With r2SCAN+rVV10, we obtain for C$_{2}$H$_{6}$TeSBr$_{4}$ [P$\bar{1}$, no. 2] a hole effective mass m$_{h}$* at 4° to the [1$\bar{1}$0] axis of 1.1 m₀, a hole effective mass at 13° from the c* axis of 2.2 m₀ and a hole effective mass m$_{h}$* at 16° to the [110] axis of 8.2 m₀.